Q: What does PBEsol give for In6AlP7 in R3m, #160?
A: The cell volume V (hexagonal axes, 42 atoms) is 1035 Å³.

Task: estimate the HSE06 result for Be2SeS in I-42d, #122.
Answer: volume of the conventional unit cell (16 atoms) 249.8 Å³

Task: estimate the r2SCAN result for PaCm2O6 in Immm, #71.
Answer: unit-cell volume 241.0 Å³, number of atoms in the cell 18 and volume per atom 13.39 Å³

Task: estimate the HSE06 result for PdCo2Sn4 in P-1.
Answer: conventional cell volume 128.0 Å³ and number of formula units Z 1